Simulation summary

According to r²SCAN, the Cd2SeTe (110)–Sb interface has an interface energy of 0.55 J/m².

At the r²SCAN level, the BAs (001)–CuAl2 interface shows an interface energy of 0.81 J/m².

According to r²SCAN, the Ga2AsP (001)–α-FeSi2 interface has an interface energy of 1.82 J/m².

According to r²SCAN, the InP (100)–IrGe interface has an interface energy of 0.71 J/m².

According to r²SCAN, Y5Si3 on Si(001), with segregated Te has an interface energy of -0.03 J/m².

At the r²SCAN level, the β-Ga2O3 (001)–Zr3Si2 interface shows an interface energy of -2.22 J/m².

According to r²SCAN, the β-Ga2O3 (001)–TiCu interface has an interface energy of -4.38 J/m².

According to r²SCAN, the Si (111)–NiSi2 interface, with W segregation has an interface energy of 0.72 J/m².

According to r²SCAN, the Si (100)–Hf5Si3 interface, with Ir segregation has an interface energy of 0.59 J/m².

At the r²SCAN level, the CdTe (110)–PdGe interface shows an interface energy of 0.673 J/m².

At the r²SCAN level, the InAlP2 (110)–Mg interface shows an interface energy of -0.73 J/m².

According to r²SCAN, the AlAs (001)–IrSi interface has an interface energy of 1.37 J/m².

According to r²SCAN, the GaN (000-1)–Os interface has an interface energy of 2.89 J/m².

At the r²SCAN level, the Ge (110)–TiGa3 interface shows an interface energy of 0.96 J/m².

At the r²SCAN level, the SiGe (100)–ZrSi2 interface shows an interface energy of 0.85 J/m².

According to r²SCAN, the Ge (110)–ScGa3 interface has an interface energy of 0.42 J/m².